Calculated properties

r2SCAN run on GdOsRhSi₂ in I4̄m2 finished: NN Os–Si separation = 2.38 Å, NN Rh–Si separation = 2.38 Å, NN Gd–Si separation = 3.18 Å